ordered Mg<sub>0.25</sub>Cd<sub>0.5</sub>Hg<sub>0.25</sub>S [I-42m], under uniaxial strain of +0.8% in the [100] direction; HSE06; calculated minimum vertical band gap: 2.208 eV; median of the optical transition energies: 7.025 eV; energy relative to the unstrained structure: 0.135 meV/atom; uniaxial tensile stress (negative in compression): 0.241 GPa
chalcopyrite ZnGeP<sub>2</sub> [I-42d], applied [100]–[001] shear of +1.12%; HISS+SOC; calculated minimum vertical band gap: 2.288 eV; vs lab value: unstrained ZnGeP2 (I-42d): smallest direct gap 2.39 eV (300 K, reflectance spectra)